DFT results

Ti3P [#63] by r²SCAN → crystal density 4.69 g/cm^3, cohesive energy Ec 5.26 eV atom⁻¹, total DOS at the Fermi energy 0.772 per eV per atom; vs experiment: Ti3P (P42/n): density = 4.64 g/cm³ (X-ray)
Cs2PaF7 [Pmmn] by r2SCAN+rVV10 → crystal density 4.80 g/cm^3, energy above the convex hull of competing phases 53 meV atom⁻¹
cubic Rb2Se, biaxially strained by +0.75% in the (001) plane by r²SCAN → crystal density 3.151 g/cm^3, mean nearest-neighbour distance 3.497 Å, shortest Rb–X distance (X in the first shell) 3.497 Å, maximum distance from Rb to its first-shell neighbors 3.497 Å, out-of-plane strain ε⊥ for the (001) orientation -0.587 %; vs experiment: unstrained Rb2Se (Fm-3m): density = 3.22 g/cm³
MgCoMnF6 [#30] by r2SCAN+U → crystal density 3.96 g/cm^3, energy above the convex hull of competing phases 14 meV atom⁻¹
CuAu2RhO4 [#12] by r²SCAN → crystal density 10.42 g/cm^3, total DOS at the Fermi energy 0.704 per eV per atom
KMo2O6 [#123] by r²SCAN → crystal density 4.75 g/cm^3, energy above the convex hull of competing phases 52 meV atom⁻¹, cohesive energy Ec 5.39 eV atom⁻¹, total DOS at the Fermi energy 0.17 per eV per atom
RbKWO4 [#156] by r²SCAN → crystal density 4.45 g/cm^3, energy above the convex hull of competing phases 15 meV atom⁻¹, cohesive energy Ec 5.34 eV atom⁻¹
LiAg2VS4 [#82] by r²SCAN → crystal density 3.89 g/cm^3, cohesive energy Ec 3.72 eV atom⁻¹
SrCaPd2H4 [#123] by r²SCAN → crystal density 5.59 g/cm^3, energy above the convex hull of competing phases 29 meV atom⁻¹, cohesive energy Ec 3.27 eV atom⁻¹, total DOS at the Fermi energy 0.25 per eV per atom
Mn3Fe6Ga3Ge2 [#99] by r²SCAN → crystal density 7.90 g/cm^3, energy above the convex hull of competing phases 59 meV atom⁻¹, cohesive energy Ec 3.95 eV atom⁻¹, total DOS at the Fermi energy 0.48 per eV per atom
Rb2Tl8S5 [#97] by GGA-PBEsol → crystal density 7.40 g/cm^3
Pt6Be2Al7 [R-3] by r²SCAN → crystal density 10.08 g/cm^3, energy above the convex hull of competing phases 38 meV atom⁻¹, cohesive energy Ec 5.42 eV atom⁻¹, total DOS at the Fermi energy 0.24 per eV per atom
K2V2O5 [#9] by r2SCAN+U → crystal density 3.03 g/cm^3, energy above the convex hull of competing phases 83 meV atom⁻¹
BaCdSb2 [#44] by r2SCAN+rVV10 → crystal density 6.40 g/cm^3, energy above the convex hull of competing phases -13 meV atom⁻¹, cohesive energy Ec 3.07 eV atom⁻¹; vs experiment: BaCdSb2 (SrZnBi2 type, I4/mmm): density = 6.56 g/cm³ (single crystal, X-ray density, X-ray diffraction)
La2Co15Al2 [#166] by r²SCAN → crystal density 7.93 g/cm^3, energy above the convex hull of competing phases 74 meV atom⁻¹, cohesive energy Ec 4.58 eV atom⁻¹, total DOS at the Fermi energy 0.66 per eV per atom
cubic double perovskite Ba2YbTaO6 by GGA-PBE → crystal density 7.92 g/cm^3, energy above the convex hull of competing phases -42 meV atom⁻¹, cohesive energy Ec 6.25 eV atom⁻¹, total DOS at the Fermi energy 1.06 per eV per atom